| crystal | space group | theory | mean density of states in a window of roughly ±0.2 eV centred on EF [states/eV per atom] |
|---|---|---|---|
| InGa3N2As2 | Cm | HSE03 | 0.142 |
| V3S2 | I4/mmm | optB88-vdW | 0.694 |